{"formula": "ZrTiGe2O8", "sg": "#13", "case": "m/n superlattice, m = 2, n = 2", "xc": "rigid-ion Morse (force field)", "volume per atom [Å³/atom]": 11.4}
{"formula": "PdAg8", "sg": "I4/mmm", "case": "neutral Ag interstitial, 27-atom cell", "xc": "optB86b-vdW", "remark": "doubtful", "mean density of states in a window of roughly ±0.4 eV centred on EF [states/eV per atom]": 0.229}
{"formula": "K6InF12", "sg": "#148", "xc": "r2SCAN shifted to the HSE06 gap", "n∞": 1.41, "electronic dielectric constant": 1.99, "real refractive index (589 nm)": 1.43, "zero-frequency electronic birefringence Δn(0)": 0.007, "optical anisotropy Δn (589 nm)": 0.007, "reciprocal dispersive power": 27}
{"formula": "lithium nitride", "sg": "#191", "xc": "GGA-PBEsol", "strong-absorption onset (α = 10 μm⁻¹) [eV]": 1.889, "R(589 nm) [%]": 28.07, "real refractive index (589 nm)": 3.038, "extinction coefficient k at 589 nm": 0.767, "real refractive index (193 nm)": 1.357, "extinction coefficient k at 193 nm": 0.798, "measured": "refractive index = 2.12 (at 589 nm, only one index listed)"}
{"formula": "CaAu2Sn", "sg": "#194", "xc": "r²SCAN", "Fermi-level DOS including spin-orbit effects [per eV per atom]": 0.47}
{"formula": "FeNi5", "sg": "#47", "case": "[001]–[010] shear strain: +2.25%", "xc": "EAM (force field)", "E(ε) − E(0) [meV atom⁻¹]": 2.077, "stress in shear [GPa]": 2.685}
{"formula": "Fe2Co3Ga", "sg": "#164", "xc": "r²SCAN", "calculated Eg [eV]": 0.00}
{"formula": "BaRu4Ge4", "sg": "#87", "xc": "r²SCAN", "barium 5d density of states at the Fermi energy per eV per barium atom": 0.12, "ruthenium 4d density of states at the Fermi energy per eV per ruthenium atom": 0.40, "germanium 4s density of states at the Fermi energy per eV per germanium atom": 0.024, "germanium 4p density of states at the Fermi energy per eV per germanium atom": 0.20}